Simulation summary

Formula	Symmetry	Functional	Result
PdPt7Te12	No. 6	PET-OMat-S (machine-learned potential)	volume of the unit cell 502.8 Å³; number of formula units Z 1
2H-chromium disulfide	No. 194	HSE06+D3	unit cell volume (6 atoms) 98.04 Å³
TaSn2	No. 180	r2SCAN	unit cell volume 184.9 Å³; number of atoms in the cell 9; volume per atom 20.55 Å³
Cs4TlI4Cl	No. 79	LDA	unit cell volume (20 atoms) 954.9 Å³
TiVCS	No. 164	r2SCAN	unit cell volume 94.96 Å³; number of atoms in the cell 8
HfPdP	No. 189	r2SCAN	volume of the unit cell (Z = 3) 141.0 Å³; volume per atom 15.67 Å³
Ge2SiC	No. 187	LDA	unit cell volume 76.69 Å³; number of atoms in the cell 4
Zn6STe5	No. 21	Stillinger-Weber (force field)	conventional cell volume 643.3 Å³; number of atoms in the cell 24
CdSnI4	No. 12	LDA	unit cell volume (12 atoms) 435.3 Å³; volume per atom 36.28 Å³
Li2Mn2OSe2	I4/mmm	r²SCAN+rVV10	volume of the unit cell 225.7 Å³; number of atoms in the cell 14
ZrTi3N4	Pm-3m	PBEsol	unit-cell volume 80.27 Å³; number of formula units Z 1
SrCaNi4Sn2	No. 187	r2SCAN	cell volume 165.1 Å³; number of formula units Z 1